We ran r2SCAN meta-GGA on Ga2Cu2Se3S [C2, No. 5] (external pressure of 1 GPa) and found that its lowest optical phonon frequency at Γ (imaginary shown as negative) is 66.25 cm-1.